Calculated properties

DFT-r2SCAN run on Pd₂NiNb (Pmmn) finished: CIE L* = 82, CIE 1976 a* coordinate = 1, CIELAB b* = 0.00, C* (CIELAB color) = 1